{"formula": "Y4C2SSe", "sg": "P-6m2, hexagonal", "xc": "HSE06 hybrid DFT", "remark": "doubtful", "theoretical E_g^dir [eV]": 0.984}